Simulation summary

r2SCAN meta-GGA run on half-Heusler ScPtSb [F-43m] finished: mean phonon frequency (Sc) = 227 cm-1, mean phonon frequency (Pt) = 104 cm-1, mean phonon frequency (Sb) = 145 cm-1
r2SCAN+rVV10 run on BaZnMnTe3 [#63] finished: mean phonon frequency (Ba) = 75 cm-1, mean phonon frequency (Zn) = 134 cm-1, mean phonon frequency (Mn) = 105 cm-1, mean phonon frequency (Te) = 93 cm-1
r2SCAN+rVV10 run on KMgIrCl6 [P-31c] finished: mean phonon frequency (K) = 115 cm-1, mean phonon frequency (Mg) = 247 cm-1, mean phonon frequency (Ir) = 147 cm-1, mean phonon frequency (Cl) = 198 cm-1
r2SCAN meta-GGA run on MgZn3Se4 [I-42m] finished: mean phonon frequency (Mg) = 256 cm-1, mean phonon frequency (Zn) = 144 cm-1, mean phonon frequency (Se) = 154 cm-1
r2SCAN meta-GGA run on Ca2ZnAsP [#36] finished: mean phonon frequency (Ca) = 177 cm-1, mean phonon frequency (Zn) = 134 cm-1, mean phonon frequency (As) = 149 cm-1, mean phonon frequency (P) = 243 cm-1
r2SCAN meta-GGA run on WAl12 [Im-3] finished: mean phonon frequency (W) = 151 cm-1, mean phonon frequency (Al) = 242 cm-1
r2SCAN meta-GGA run on Ag2CuPO4 [#1] finished: mean phonon frequency (Ag) = 82 cm-1, mean phonon frequency (Cu) = 170 cm-1, mean phonon frequency (P) = 604 cm-1, mean phonon frequency (O) = 474 cm-1
r2SCAN meta-GGA run on NaAlMo2O8 [#15] finished: mean phonon frequency (Na) = 156 cm-1, mean phonon frequency (Al) = 398 cm-1, mean phonon frequency (Mo) = 302 cm-1, mean phonon frequency (O) = 457 cm-1
r2SCAN+U run on MnPt3O6 [#65] finished: mean phonon frequency (Mn) = 167 cm-1, mean phonon frequency (Pt) = 190 cm-1, mean phonon frequency (O) = 520 cm-1
r2SCAN meta-GGA run on ringwoodite (Mg2SiO4) finished: mean phonon frequency (Mg) = 362 cm-1, mean phonon frequency (Si) = 567 cm-1, mean phonon frequency (O) = 519 cm-1
r2SCAN meta-GGA run on Sc2WO6 [#150] finished: mean phonon frequency (Sc) = 261 cm-1, mean phonon frequency (W) = 182 cm-1, mean phonon frequency (O) = 454 cm-1
r2SCAN+rVV10 run on Tl4CdI6 [#128] finished: mean phonon frequency (Tl) = 38 cm-1, mean phonon frequency (Cd) = 77 cm-1, mean phonon frequency (I) = 68 cm-1
r2SCAN meta-GGA run on Y2Fe2Si2C [C2/m] finished: mean phonon frequency (Y) = 156 cm-1, mean phonon frequency (Fe) = 249 cm-1, mean phonon frequency (Si) = 297 cm-1, mean phonon frequency (C) = 549 cm-1
r2SCAN+rVV10 run on HgCdSe2 [#160] finished: mean phonon frequency = 112 cm-1, Debye temperature of the mean phonon frequency = 215 K, widest phonon gap = 12 cm-1, zero point energy = 20.9 meV/atom, isochoric specific heat at 298 K = 0.205 J/(g K)
r2SCAN meta-GGA run on RbIO3 [#160] finished: mean phonon frequency (Rb) = 70 cm-1, mean phonon frequency (I) = 196 cm-1, mean phonon frequency (O) = 367 cm-1
r2SCAN meta-GGA run on Sr2CuZn2P3 [#194] finished: mean phonon frequency (Sr) = 123 cm-1, mean phonon frequency (Cu) = 142 cm-1, mean phonon frequency (Zn) = 133 cm-1, mean phonon frequency (P) = 254 cm-1